Computed values

Rh$_{5}$Fe [No. 123], at 5 GPa by PBEsol+DMFT (remark: not the ground state) -> coefficient of the T-linear term in the electronic heat capacity 42.402 mJ/(mol K²)
Mo$_{2}$In$_{2}$C [No. 194] by PBEsol+DMFT -> coefficient of the T-linear term in the electronic heat capacity 5.200 mJ/(mol K²)
NbPt4S6Se4 [P3m1] by PBEsol+DMFT -> coefficient of the T-linear term in the electronic heat capacity 8.68 mJ/(mol K²)
HfNbNi [Ima2] by PBEsol+DMFT -> coefficient of the T-linear term in the electronic heat capacity 8.232 mJ/(mol K²)
NbSiSe [No. 129], -1.6% biaxial strain in the (001) plane by PBEsol+DMFT -> coefficient of the T-linear term in the electronic heat capacity 3.312 mJ/(mol K²)
IrCo$_{2}$RuSi$_{4}$ [No. 47], at 5 GPa by PBEsol+DMFT -> coefficient of the T-linear term in the electronic heat capacity 11.800 mJ/(mol K²)
NbMoCo$_{8}$Al$_{2}$ [No. 156] by PBEsol+DMFT -> coefficient of the T-linear term in the electronic heat capacity 68.83 mJ/(mol K²)
Sc$_{2}$IrNi$_{3}$ [No. 166] by PBEsol+DMFT -> coefficient of the T-linear term in the electronic heat capacity 18.084 mJ/(mol K²)
ordered Hf$_{1.5}$Ti$_{0.5}$Sn [No. 42] by PBEsol+DMFT -> coefficient of the T-linear term in the electronic heat capacity 2.868 mJ/(mol K²)
L10 VIr [No. 123] by PBEsol+DMFT -> coefficient of the T-linear term in the electronic heat capacity 6.672 mJ/(mol K²)
ZrMoSi2C4 [P3m1], P3m1 order with 20% unlike pairs by PBEsol+DMFT -> coefficient of the T-linear term in the electronic heat capacity 4.664 mJ/(mol K²)
Nb5Te4 [I4/m], (101) surface, 6.8 Å film by PBEsol+DMFT -> coefficient of the T-linear term in the electronic heat capacity 14.598 mJ/(mol K²)